First-principles data

Q: What does PBEsol give for BeZn4Se5 (I-4, No. 82)?
A: The cell volume V (Z = 2) is 422.4 Å³.

Q: What does r²SCAN+rVV10 give for beta-MgAgSb?
A: The cell volume V (Z = 2) is 131.2 Å³.

Task: estimate the r2SCAN result for Cu24Ti4Mo3ReSe32 (I-42m, No. 121).
Answer: cell volume V 2815 Å³ and number of atoms in the cell 128

Q: What does r2SCAN give for Rh4CuGa3 (Im-3m, No. 229)?
A: The volume of the conventional unit cell (16 atoms) is 212.2 Å³ and the volume per atom is 13.26 Å³.

Q: What does PBEsol give for Lu2InGa (P4/mmm, No. 123)?
A: The volume of the unit cell is 88.32 Å³, the number of formula units Z is 1 and the volume per atom is 22.08 Å³.

Q: What does r2SCAN give for Mg4Rh7As6 (Im-3m)?
A: The volume of the conventional unit cell (34 atoms) is 528.4 Å³.

Task: estimate the rev-vdW-DF2 result for Mn2BiP2 (P63/mmc, No. 194).
Answer: cell volume V (10 atoms) 169.3 Å³

Q: What does LDA give for rocksalt PbSe (Fm-3m, No. 225)?
A: The unit cell volume (Z = 4) is 216.4 Å³.

Task: estimate the PBEsol result for InLiO (C2/m, No. 12).
Answer: cell volume V (Z = 8) 389.4 Å³ and volume per atom 16.23 Å³

Q: What does r2SCAN give for La2Cr2B3 (R-3m)?
A: The volume of the conventional unit cell (hexagonal axes) is 2838 Å³ and the number of formula units Z is 24.

Task: estimate the r2SCAN result for LaYRh4Si4 (P4/mmm, No. 123).
Answer: unit cell volume 169.5 Å³ and number of atoms in the cell 10

Q: What does optB86b-vdW give for Bi4GeTe7 (P-3m1)?
A: The unit-cell volume (12 atoms) is 399.5 Å³.

Q: What does PET-OMat-S (machine-learned potential) give for PtAg3Cu4 (Pmm2, No. 25)?
A: The volume of the conventional unit cell is 116.4 Å³ and the number of formula units Z is 1.

Task: estimate the r²SCAN+rVV10 result for TlH8Te2 (C2/m).
Answer: unit cell volume 412.9 Å³ and number of atoms in the cell 22

Task: estimate the MS-PBEl result for Ba4Zn2PNAs2 (Pm, No. 6).
Answer: unit cell volume 294.5 Å³ and number of formula units Z 1

Task: estimate the r²SCAN+rVV10 result for Li2HfBr6 (P-31m, No. 162).
Answer: unit cell volume 229.5 Å³ and number of atoms in the cell 9

Q: What does r2SCAN give for K2Sr3Br8 (C2, No. 5)?
A: The cell volume (Z = 2) is 998.7 Å³ and the volume per atom is 38.41 Å³.

Q: What does r2SCAN give for Li5Co3N3 (P-62m, No. 189)?
A: The unit cell volume (11 atoms) is 125.1 Å³.

Task: estimate the revPBE result for rocksalt PbS.
Answer: cell volume 221.6 Å³ and number of atoms in the cell 8

Task: estimate the r2SCAN result for MgMn6Si6 (P6/mmm, No. 191).
Answer: cell volume 169.8 Å³ and number of atoms in the cell 13

Q: What does r2SCAN give for Hf4TaGe3 (I4/mcm, No. 140)?
A: The unit cell volume is 585.9 Å³ and the number of atoms in the cell is 32.

Task: estimate the r2SCAN result for La(BH4)3 (Fm-3c, No. 226).
Answer: unit cell volume 1588 Å³ and number of formula units Z 8

Task: estimate the r2SCAN result for Ni5GaS (P4/mmm, No. 123).
Answer: conventional cell volume 79.24 Å³ and number of formula units Z 1

Q: What does PBEsol give for Pb2TeS (R-3m, No. 166)?
A: The cell volume V (hexagonal axes) is 351.9 Å³ and the number of formula units Z is 3.